Simulation summary

With r2SCAN, we obtain for monoclinic Al₅As₂GaPSb₃ (Cm) a mean electron effective mass of 0.14 electron masses.